First-principles data

## BaN2O2Sr4 (#12)
DFT (PBEsol) results
remark: doubtful
relative permittivity ε_r (electronic contribution, averaged over directions): 6.366
isotropically averaged refractive index n(λ → ∞): 2.523

## P-43m Cu3VSe4 (100) on I-4 Cu2ZnSnS4 (001)
r2SCAN+rVV10 results
shortest distance across the interface: 2.26 Å